First-principles data

[PBEsol+SOC] LiCl (space group F-43m): cell volume = 161.1 Å³, number of atoms in the cell = 8
[r2SCAN] tetragonal Al₄NiY₂Si₂ (space group I4/mmm): unit-cell volume = 322.6 Å³, number of formula units Z = 2, volume per atom = 17.92 Å³
[PBE] monoclinic AlGa₂In₂Sb₂As₃ (space group Cm): unit cell volume = 568.1 Å³, number of formula units Z = 2, volume per atom = 28.41 Å³
[HSE12+SOC] cubic Na₃TeF (space group Pm-3m): unit cell volume = 102.4 Å³, number of atoms in the cell = 5
[PBEsol] Mo4AuC2As (space group P-6m2): unit-cell volume (8 atoms) = 107.1 Å³
[PBEsol] SrCaZnN2 (space group I4mm): volume of the unit cell (Z = 2) = 172.5 Å³, volume per atom = 17.25 Å³
[optB86b-vdW] monoclinic antimony telluroiodide (space group C2/m): unit cell volume = 423.6 Å³, number of formula units Z = 4
[BEEF-vdW] orthorhombic Cu₃Ta (space group Pmmn): cell volume (Z = 2) = 109.1 Å³